Computed values

r2SCAN meta-GGA predicts that Sr2IrZn7 [P-4m2] has a volume of the unit cell of 194.6 Å³, a number of atoms in the cell of 10 and a volume per atom of 19.46 Å³. PET-MAD-S 1.6 (machine-learned potential) gives CaIrO3-type aluminum(III) oxide [Cmcm] a volume of the unit cell of 163.7 Å³ and a number of atoms in the cell of 20. r2SCAN+rVV10 gives Tl3AgS2 [C2/m] a volume of the unit cell (Z = 4) of 655.0 Å³ and a volume per atom of 27.29 Å³. DFT-LDA predicts that Ni2ZrSi2 [I4/mmm] has a volume of the unit cell of 131.0 Å³, a number of formula units Z of 2 and a volume per atom of 13.10 Å³. r2SCAN meta-GGA gives ScMgRuPt [F-43m] a volume of the unit cell of 254.7 Å³ and a number of formula units Z of 4. r2SCAN+rVV10 predicts that ZnMnCrTe3 [P3m1] has a volume of the unit cell of 1956 Å³, a number of formula units Z of 13 and a volume per atom of 25.08 Å³. r2SCAN+rVV10 predicts that KCdPuBr6 [P-31c] has a volume of the unit cell of 631.3 Å³, a number of formula units Z of 2 and a volume per atom of 35.07 Å³. r2SCAN meta-GGA predicts that Sr2ZnGa [P4/mmm] has a volume of the unit cell (4 atoms) of 117.0 Å³ and a volume per atom of 29.26 Å³.